Task: estimate the PET-OMAD-S (machine-learned potential) result for C16 CuAl2.
Answer: conventional cell volume 173.5 Å³ and number of atoms in the cell 12

Task: estimate the r²SCAN+rVV10 result for VAgP2Te6 (P1).
Answer: conventional cell volume (10 atoms) 293.4 Å³

Task: estimate the r²SCAN+U result for PdMn2O6 (Pnma).
Answer: conventional cell volume (36 atoms) 373.7 Å³

Task: estimate the PET-OMAD-S (machine-learned potential) result for In4Sb2AsP (P-42m).
Answer: conventional cell volume 244.1 Å³ and number of formula units Z 1

Task: estimate the LDA result for Cu2Au3Sn (P1) (remark: doubtful: the cells may differ in a second way, such as a distortion that only some of them made, so their differences needn't come from the stated change).
Answer: conventional cell volume 94.48 Å³ and number of atoms in the cell 6

Task: estimate the PET-OMat-S (machine-learned potential) result for Ru5Pt (Pmmm).
Answer: conventional cell volume (Z = 1) 84.53 Å³

Task: estimate the LDA result for cubic perovskite cesium tin bromide.
Answer: conventional cell volume (5 atoms) 182.5 Å³

Task: estimate the r²SCAN+D3(BJ) result for C2H8N4O3 (P2_1/c).
Answer: conventional cell volume 566.7 Å³ and number of formula units Z 4

Q: What does r²SCAN+rVV10 give for TaCs3Te4 (Pnma)?
A: The conventional cell volume is 1466 Å³, the number of formula units Z is 4 and the volume per atom is 45.81 Å³.

Q: What does r2SCAN give for ilmenite-type ZnSiO3 (R-3)?
A: The conventional cell volume (hexagonal axes) is 269.9 Å³ and the number of formula units Z is 6.

Q: What does PBEsol give for RhCuAg2 (P4/mmm)?
A: The conventional cell volume (Z = 1) is 58.09 Å³.

Q: What does r2SCAN give for Cu3SbS4 (P-43m)?
A: The conventional cell volume is 171.9 Å³ and the number of atoms in the cell is 8.

Q: What does SevenNet-l3i5 (machine-learned potential) give for Fe2Mo (P63/mmc)?
A: The conventional cell volume (12 atoms) is 146.4 Å³ and the volume per atom is 12.20 Å³.

Q: What does PBEsol give for Co2Ni2GeSi3 (Pm)?
A: The conventional cell volume is 95.35 Å³, the number of formula units Z is 1 and the volume per atom is 11.92 Å³.

Task: estimate the PBEsol result for InScO3 (R-3).
Answer: conventional cell volume (hexagonal axes, Z = 6) 363.7 Å³

Q: What does PBEsol give for YSi2TaO8 (I-4m2)?
A: The conventional cell volume is 263.6 Å³ and the number of atoms in the cell is 24.

Q: What does PBE0 give for stishovite (silica)?
A: The conventional cell volume is 46.50 Å³, the number of atoms in the cell is 6 and the volume per atom is 7.750 Å³.

Task: estimate the PBEsol result for CuNi5 (P-6m2).
Answer: conventional cell volume (Z = 1) 63.28 Å³

Task: estimate the PBEsol result for L10 NiCo (P4/mmm).
Answer: conventional cell volume (Z = 1) 20.76 Å³

Q: What does LDA give for ZnCaO2 (R-3m)?
A: The conventional cell volume (hexagonal axes) is 181.4 Å³ and the number of formula units Z is 3.

Q: What does EAM (force field) give for NiW5 (Cmmm)?
A: The conventional cell volume (Z = 2) is 184.4 Å³ and the volume per atom is 15.37 Å³.

Task: estimate the PBEsol result for CaTi2O4-type magnesium aluminate.
Answer: conventional cell volume (28 atoms) 240.9 Å³

Task: estimate the PET-MAD-S 1.6 (machine-learned potential) result for SnAu2Te3 (Imm2).
Answer: conventional cell volume 391.1 Å³ and number of formula units Z 2

Q: What does r2SCAN give for Ta3C (Cmcm)?
A: The conventional cell volume is 231.0 Å³ and the number of formula units Z is 4.

Q: What does PBEsol give for WTeO6 (P4/mbm)?
A: The conventional cell volume is 210.1 Å³, the number of formula units Z is 2 and the volume per atom is 13.13 Å³.

Task: estimate the HSE06 result for MoRb3O3F3 (R3).
Answer: conventional cell volume (hexagonal axes, 30 atoms) 582.6 Å³

Task: estimate the r2SCAN result for MgB4C2N2 (P21212).
Answer: conventional cell volume (18 atoms) 175.1 Å³

Task: estimate the PBEsol result for KLiAgVTe4 (I-4).
Answer: conventional cell volume (Z = 2) 499.6 Å³ and volume per atom 31.22 Å³

Q: What does PBEsol give for HfPd5 (Cmmm)?
A: The conventional cell volume (12 atoms) is 182.7 Å³.

Q: What does r²SCAN+SOC give for Al4YSr (I-4m2)?
A: The conventional cell volume (Z = 2) is 298.3 Å³.

Task: estimate the PBEsol result for praseodymium oxysulfide (Pr2O2S) (P-3m1).
Answer: conventional cell volume (Z = 1) 87.25 Å³

Task: estimate the PET-OMat-S (machine-learned potential) result for Ag3Ba2P (Pmm2).
Answer: conventional cell volume (Z = 1) 173.5 Å³ and volume per atom 28.91 Å³